Simulation summary

1. Ba6Sn2N (P21/c, No. 14): r²SCAN stiffness matrix element C11 41.4 GPa, stiffness matrix element C12 10.5 GPa, stiffness matrix element C13 13.3 GPa, stiffness matrix element C22 34.2 GPa, stiffness matrix element C23 5.6 GPa, stiffness matrix element C33 39.9 GPa
2. trigonal Ta2C(0001)/half-Heusler ThNiSn(110): r2SCAN+rVV10 minimum atom–atom distance between film and substrate 2.56 Å, potential step due to the interface dipole 1.63 eV
3. La3NiGaS7 (P63, No. 173): r²SCAN u_rms,∥c(S, 298 K) 0.098 Å, root-mean-square displacement of sulfur perpendicular to the c axis at 298 K 0.095 Å
4. Cu2CdGeTe3S (Cm, No. 8), at 300 K: r2SCAN+rVV10 percentage ratio of third-order to harmonic forces under classical thermal sampling 22, percent of heat-carrying phonon scattering due to four-phonon processes 15, coherence contribution to lattice thermal conductivity in percent 2
5. Cr5Si3 (I4/mcm, No. 140): r²SCAN cohesive energy 4.12 eV/atom
6. sodium selenoantimonate (I-43m, No. 217), on the lattice of Na3SbS4: GGA-PBEsol mean NN distance 2.660 Å, average Se-site bond length (first coordination sphere) 2.494 Å
7. CsLi2I2Cl (Cmcm): r2SCAN+rVV10 shifted to the HSE06 gap direct absorption edge (α = 1 μm⁻¹) 5.38 eV, calculated optical absorption onset relative to E_g 0.25 eV, direct absorption edge (α = 10 μm⁻¹) 5.93 eV, linear absorption coefficient (direct transitions, 589 nm) 0.00 per μm, ideal solar cell efficiency for a 0.5 μm thick absorber with direct absorption only 0.0 %
8. WS2 on ZrSe2: r2SCAN+rVV10 binding energy between the layers 15.8 meV Å⁻², vertical distance between the layers 3.41 Å, interface dipole barrier -0.0568 eV
9. LiInRh4O8 (F-43m, No. 216), electrons in the conduction band: r2SCAN with spin–orbit coupling (remark: The undoped crystal's own electrons and holes change the coefficient by 10 μV/K or more up to 10¹⁸ per cm³ at 900 K, and the second set's often at heavier doping and lower temperature too. Those values hang on the gap, and on giving electrons and holes the same relaxation time. r2SCAN usually makes a gap too narrow. HSE06 gives these bands a gap of 2.36 eV) Seebeck coefficient at 900 K and a carrier concentration of 1e+18 cm⁻³ -503 μV/K, Seebeck coefficient at 900 K and a carrier concentration of 1e+19 cm⁻³ -448 μV/K, Seebeck coefficient at 900 K and a carrier concentration of 1e+20 cm⁻³ -263 μV/K, Seebeck coefficient at 900 K and a carrier concentration of 1e+21 cm⁻³ -100 μV/K
10. Y2CoZn3 (Cm): r²SCAN electric field gradient V_zz at Co 4.50 ×10²¹ V/m², EFG asymmetry (Co) 0.22, Co quadrupolar coupling constant C_Q (absolute value) 45.7 MHz, highest ν_NQR(Co) 9.75 MHz
11. HfC2O5 (P-1), no spin: r2SCAN+rVV10 enthalpy of formation -2.12 eV/atom
12. SrRu2Sb2 (I4/mmm, No. 139): r²SCAN electronic density of states at the Fermi level N(E_F) 0.31 per eV per atom
13. TiSe5 (Cmcm, No. 63), at 600 K: r2SCAN+rVV10 cutoff frequency for 50% of the phonon heat transport 50 1/cm, cutoff frequency for 90% of the phonon heat transport 120 1/cm
14. EuCuSeF (P4/nmm, No. 129): r²SCAN mean atoms-in-molecules (AIM) charge on Eu 1.58 e, mean atoms-in-molecules (AIM) charge on Cu 0.33 e, mean atoms-in-molecules (AIM) charge on Se -1.06 e, mean atoms-in-molecules (AIM) charge on F -0.84 e
15. cubic CoSi2(111)/tetragonal MoSi2(001): r2SCAN+rVV10 interfacial work of separation 3.14 J m-2, minimum atom–atom distance between film and substrate 2.30 Å, contact potential difference 0.62 eV
16. Ni4Pd11ZnSe2 (Pmmm, No. 47): r²SCAN cell volume per atom 14.9 A^3/atom